crystal & symmetry & theory & result \\
\hline
Mn4Pt5 & I4/mmm, no. 139 & PBEsol & unit cell volume 257.8 Å³; number of atoms in the cell 18 \\
C15 YbAl2 & - & rVV10 & unit cell volume 482.6 Å³; number of formula units Z 8; volume per atom 20.11 Å³ \\
FeSi3 & P21/m, no. 11 & r2SCAN & unit cell volume (Z = 2) 109.0 Å³ \\
BaAu4Sb2 & R-3m & MACE-MPA-0 (machine-learned potential) & unit cell volume (hexagonal axes, 21 atoms) 539.9 Å³; volume per atom 25.71 Å³ \\
AuPd2CoSn2 & P3m1, no. 156 & AM05 & unit cell volume (Z = 1) 96.14 Å³ \\
NiSi2 & I4/mmm & r2SCAN & unit cell volume 75.12 Å³; number of atoms in the cell 6 \\
ScPt2Au & P4/mmm, no. 123 & r2SCAN & unit cell volume (Z = 1) 65.24 Å³; volume per atom 16.31 Å³ \\
β-BeO & - & r2SCAN & unit cell volume 57.12 Å³; number of atoms in the cell 8 \\
BaSmMn2O6 & Imm2, no. 44 & r2SCAN & unit cell volume 234.0 Å³; number of atoms in the cell 20 \\
Ta2S5 & Cmmm, no. 65 & r2SCAN & unit cell volume 344.2 Å³; number of formula units Z 2 \\
Na2LiAg3C6 & R32, no. 155 & PBEsol & unit cell volume (hexagonal axes, Z = 3) 704.7 Å³; volume per atom 19.58 Å³ \\
LiSc3S4 & R-3m, no. 166 & r2SCAN+rVV10 & unit cell volume (hexagonal axes) 421.7 Å³; number of formula units Z 3; volume per atom 17.57 Å³ \\
Li2SCl6 & P42/mnm & r2SCAN+rVV10 & unit cell volume (Z = 2) 368.5 Å³; volume per atom 20.47 Å³ \\
Sn7Ge7Si2 & P3m1, no. 156 & r2SCAN & unit cell volume (16 atoms) 441.3 Å³ \\
InGaAl2O6 & Cm, no. 8 & SevenNet-0+D3(BJ) (machine-learned potential) & unit cell volume 218.6 Å³; number of atoms in the cell 20 \\
Y2GaSb4 & P-4m2, no. 115 & optB88-vdW & unit cell volume (Z = 1) 198.3 Å³; volume per atom 28.33 Å³ \\
YAuSe2 & C2/m & PBEsol & unit cell volume (Z = 2) 236.0 Å³; volume per atom 29.50 Å³ \\
MnCo3B2 & Fmm2, no. 42 & r2SCAN & unit cell volume (Z = 4) 212.9 Å³; volume per atom 8.871 Å³ \\
ZrSi & Cmmm, no. 65 & PBE & unit cell volume 73.17 Å³; number of formula units Z 2; volume per atom 18.29 Å³ \\
Cd4Mg2S3Se3 & P-3m1, no. 164 & MACE-MPA-0 (machine-learned potential) & unit cell volume (12 atoms) 254.8 Å³ \\
LaIr2AsSi & I4mm, no. 107 & MACE-MPA-0 (machine-learned potential) & unit cell volume (Z = 2) 183.4 Å³; volume per atom 18.34 Å³ \\
AlB2P3 & Amm2, no. 38 & PBE+D3(BJ) & unit cell volume 424.5 Å³; number of atoms in the cell 24; volume per atom 17.69 Å³ \\
MnCo2 & P-3m1, no. 164 & LDA & unit cell volume 29.18 Å³; number of formula units Z 1; volume per atom 9.727 Å³ \\
Mo4S5Se3 & Cm, no. 8 & r2SCAN+D3(BJ) & unit cell volume 453.3 Å³; number of formula units Z 2 \\